BeMoN2 (Pnnm) | r2SCAN meta-GGA | cell volume: 141.3 Å³ | number of formula units Z: 4 | volume per atom: 8.830 Å³